First-principles data

| crystal | symmetry | case | method | avg. screening shift (Pd 3d5/2) [eV] |
|---|---|---|---|---|
| ThPdIn | P-62m | element: Pd | r²SCAN | 0.65 |